First-principles data

Formula	Space group	Method	Remark	Total magnetization [μB per formula unit]
erbium orthotantalate	P2/c	HSE06	other calculations of this phase find no net moment	3.0
Zr2Ru5Ga2	Cmcm	r2SCAN	the magnetic order is undecided	0.53
B2GdRu2	Fddd	r2SCAN	-	7.02
CaGe2Mg	Cmmm	r2SCAN	-	0.00